First-principles data

With r2SCAN, we obtain for CaMg2AsP in P3m1 a position of the strongest Raman peak of 138 cm⁻¹, a percentage of the total Raman spectral area in the strongest line of 33, a scattering efficiency of the strongest Raman line of 380 ×10⁻⁹ per cm per sr, a sum of the scattering efficiencies of all Raman lines of 1100 ×10⁻⁹ per cm per sr and an isotropic average of the electronic dielectric tensor of 7.34.